{"formula": "FePt2Al4", "sg": "R-3m", "xc": "r2SCAN with spin–orbit coupling", "magnetic anisotropy energy density [MJ/m³]": 3.35, "anisotropy energy E_ani [meV per magnetic atom]": 2.2}
{"formula": "Ca2MnIr4Si3", "sg": "P-4m2", "xc": "r2SCAN with spin–orbit coupling", "magnetic anisotropy energy density [MJ/m³]": -3.49, "anisotropy energy E_ani [meV per magnetic atom]": -3.7}
{"formula": "NbVAl", "sg": "Imma", "xc": "r2SCAN with spin–orbit coupling", "magnetic anisotropy energy density [MJ/m³]": 0.055, "anisotropy energy E_ani [meV per magnetic atom]": 0.016}
{"formula": "PbMgMnBr6", "sg": "P-31c", "xc": "r2SCAN with spin–orbit coupling", "magnetic anisotropy energy density [MJ/m³]": -0.042, "anisotropy energy E_ani [meV per magnetic atom]": -0.069}
{"formula": "BaMnBiF", "sg": "P4/nmm", "xc": "r2SCAN with spin–orbit coupling", "magnetic anisotropy energy density [MJ/m³]": 2.46, "anisotropy energy E_ani [meV per magnetic atom]": 1.5}
{"formula": "CoNi3Pd", "sg": "P2_1/m", "xc": "r2SCAN with spin–orbit coupling", "magnetic anisotropy energy density [MJ/m³]": 0.57, "anisotropy energy E_ani [meV per magnetic atom]": 0.051, "μ₀H_a [T]": 1.6, "magnetic hardness parameter √(K/(μ₀M_s²))": 0.94, "theoretical (BH)_max [kJ/m³]": 161, "μ₀M_spin [T]": 0.90}
{"formula": "orthorhombic manganese phosphide", "xc": "r2SCAN with spin–orbit coupling", "magnetic anisotropy energy density [MJ/m³]": 0.59, "anisotropy energy E_ani [meV per magnetic atom]": 0.091}
{"formula": "Sr2LaFe3O9", "sg": "P-3m1", "xc": "r2SCAN with spin–orbit coupling", "magnetic anisotropy energy density [MJ/m³]": -0.12, "anisotropy energy E_ani [meV per magnetic atom]": -0.043}
{"formula": "Mn2CrAl", "sg": "P4/mmm", "xc": "r2SCAN with spin–orbit coupling", "magnetic anisotropy energy density [MJ/m³]": 0.052, "anisotropy energy E_ani [meV per magnetic atom]": 0.0062, "μ₀H_a [T]": 0.16, "magnetic hardness parameter √(K/(μ₀M_s²))": 0.30, "theoretical (BH)_max [kJ/m³]": 85, "μ₀M_spin [T]": 0.84}
{"formula": "Tl3Cd2MnF9", "sg": "P-3m1", "xc": "r2SCAN with spin–orbit coupling", "magnetic anisotropy energy density [MJ/m³]": 0.0088, "anisotropy energy E_ani [meV per magnetic atom]": 0.014}
{"formula": "BaMnSe2", "sg": "P21/c", "xc": "r2SCAN with spin–orbit coupling", "magnetic anisotropy energy density [MJ/m³]": 0.063, "anisotropy energy E_ani [meV per magnetic atom]": 0.046}
{"formula": "Hf2FePdCu2Al2", "sg": "P-4m2", "xc": "r2SCAN with spin–orbit coupling", "magnetic anisotropy energy density [MJ/m³]": -0.095, "anisotropy energy E_ani [meV per magnetic atom]": -0.071}
{"formula": "TiCu9In2", "sg": "R-3m", "xc": "r2SCAN with spin–orbit coupling", "magnetic anisotropy energy density [MJ/m³]": 0.013, "anisotropy energy E_ani [meV per magnetic atom]": 0.014}
{"formula": "MnSn4Se5", "sg": "I4", "xc": "r2SCAN with spin–orbit coupling", "magnetic anisotropy energy density [MJ/m³]": 0.0037, "anisotropy energy E_ani [meV per magnetic atom]": 0.0060}
{"formula": "CsBa2Mn2F11", "sg": "I4/mmm", "xc": "r2SCAN with spin–orbit coupling", "magnetic anisotropy energy density [MJ/m³]": 0.78, "anisotropy energy E_ani [meV per magnetic atom]": 0.67}
{"formula": "InCrWO6", "sg": "P-31c", "xc": "r2SCAN with spin–orbit coupling", "magnetic anisotropy energy density [MJ/m³]": -0.077, "anisotropy energy E_ani [meV per magnetic atom]": -0.049}
{"formula": "MnFePd6", "sg": "P4/mmm", "xc": "r2SCAN with spin–orbit coupling", "magnetic anisotropy energy density [MJ/m³]": -0.047, "anisotropy energy E_ani [meV per magnetic atom]": -0.017, "μ₀M_spin [T]": 0.93}
{"formula": "CoIr6Ga5", "sg": "Immm", "xc": "r2SCAN with spin–orbit coupling", "magnetic anisotropy energy density [MJ/m³]": 0.67, "anisotropy energy E_ani [meV per magnetic atom]": 0.68, "μ₀M_spin [T]": 0.18}
{"formula": "W2Fe3Ir4", "sg": "C2/m", "xc": "r2SCAN with spin–orbit coupling", "magnetic anisotropy energy density [MJ/m³]": 2.53, "anisotropy energy E_ani [meV per magnetic atom]": 0.66, "μ₀H_a [T]": 8.3, "magnetic hardness parameter √(K/(μ₀M_s²))": 2.32, "theoretical (BH)_max [kJ/m³]": 118, "μ₀M_spin [T]": 0.77}
{"formula": "Li(O2)4", "sg": "R-3m", "xc": "r2SCAN with spin–orbit coupling", "magnetic anisotropy energy density [MJ/m³]": -0.29, "anisotropy energy E_ani [meV per magnetic atom]": -0.025, "μ₀M_spin [T]": 0.32}
{"formula": "CrPt4CuGa2", "sg": "P4/mmm", "xc": "r2SCAN with spin–orbit coupling", "magnetic anisotropy energy density [MJ/m³]": 4.05, "anisotropy energy E_ani [meV per magnetic atom]": 2.9}
{"formula": "Fe2RhPd9", "sg": "P4/mmm", "xc": "r2SCAN with spin–orbit coupling", "magnetic anisotropy energy density [MJ/m³]": -0.89, "anisotropy energy E_ani [meV per magnetic atom]": -0.48, "μ₀M_spin [T]": 0.76}
{"formula": "Y2Ni9In", "sg": "Cmmm", "xc": "r2SCAN with spin–orbit coupling", "magnetic anisotropy energy density [MJ/m³]": 0.084, "anisotropy energy E_ani [meV per magnetic atom]": 0.030, "μ₀M_spin [T]": 0.13}
{"formula": "BaMn(PO4)2", "sg": "C2/m", "xc": "r2SCAN with spin–orbit coupling", "magnetic anisotropy energy density [MJ/m³]": 0.046, "anisotropy energy E_ani [meV per magnetic atom]": 0.045}
{"formula": "MnSnGeCl6", "sg": "P-31c", "xc": "r2SCAN with spin–orbit coupling", "magnetic anisotropy energy density [MJ/m³]": -0.035, "anisotropy energy E_ani [meV per magnetic atom]": -0.051}
{"formula": "CuMnGaSe3", "sg": "Cm", "xc": "r2SCAN with spin–orbit coupling", "magnetic anisotropy energy density [MJ/m³]": 0.11, "anisotropy energy E_ani [meV per magnetic atom]": 0.092}
{"formula": "Sc2Co3Ga4", "sg": "Fmmm", "xc": "r2SCAN with spin–orbit coupling", "magnetic anisotropy energy density [MJ/m³]": 0.50, "anisotropy energy E_ani [meV per magnetic atom]": 0.14}
{"formula": "Ni2Pt3Au", "sg": "P4/mmm", "xc": "r2SCAN with spin–orbit coupling", "magnetic anisotropy energy density [MJ/m³]": -3.49, "anisotropy energy E_ani [meV per magnetic atom]": -0.93, "μ₀M_spin [T]": 0.40}
{"formula": "Mn4Zn2CN", "sg": "P-3m1", "xc": "r2SCAN with spin–orbit coupling", "magnetic anisotropy energy density [MJ/m³]": 0.43, "anisotropy energy E_ani [meV per magnetic atom]": 0.062}
{"formula": "Ba2LaCr2TaO8", "sg": "P4/mmm", "xc": "r2SCAN with spin–orbit coupling", "magnetic anisotropy energy density [MJ/m³]": 0.41, "anisotropy energy E_ani [meV per magnetic atom]": 0.24}
{"formula": "LaMn2Ni3", "sg": "P6/mmm", "xc": "r2SCAN with spin–orbit coupling", "magnetic anisotropy energy density [MJ/m³]": -0.75, "μ₀M_spin [T]": 1.05}
{"formula": "CaMn2O4", "sg": "Fddd", "xc": "r2SCAN with spin–orbit coupling", "magnetic anisotropy energy density [MJ/m³]": 2.34, "anisotropy energy E_ani [meV per magnetic atom]": 0.60}